Calculated properties

LiTiZr2O6 (No. 87) by r²SCAN -> unit cell volume 203.0 Å³, number of formula units Z 2
KScHf2O6 (No. 123) by SevenNet-0 (machine-learned potential) -> unit cell volume (10 atoms) 135.4 Å³